At the LDA level, TaFe4Hg (F-43m) shows a volume per atom of 12.5 A^3/atom.